Simulation summary

monoclinic Ba3P14(010)/orthorhombic Cu2CdSiS4(110) stack by r2SCAN+rVV10 with HSE06 band edges => VBO (Ba3P14 − Cu2CdSiS4) -0.224 eV, CBO (Ba3P14 − Cu2CdSiS4) -0.147 eV